Simulation summary

| compound | symmetry | system | method | remark | result |
|---|---|---|---|---|---|
| Ba2SrPbPt2O6 | Cm, monoclinic | -1.6% (010) biaxial strain | r²SCAN | - | lowest q = 0 optical phonon frequency ν_opt (minus sign if imaginary) 30.50 cm-1 |
| Al3BP3Sb | Amm2, orthorhombic | - | PET-MAD-S 1.6 (machine-learned potential) | - | lowest q = 0 optical phonon frequency ν_opt (minus sign if imaginary) 87.18 cm-1; average lattice thermal conductivity at 300 K 54.59 W/m-K; average lattice thermal conductivity of the isotopically pure crystal at 300 K 55.92 W/m-K |
| Mg2Mn3O8 | P63mc | - | GGA-PBEsol | doubtful: the cells may differ in a second way, such as a distortion that only some of them made, so their differences needn't come from the stated change | lowest q = 0 optical phonon frequency ν_opt (minus sign if imaginary) 90.60 cm-1 |
| NbRh | P2/m | at 12 GPa | GGA-PBEsol | - | lowest q = 0 optical phonon frequency ν_opt (minus sign if imaginary) 92.94 cm-1 |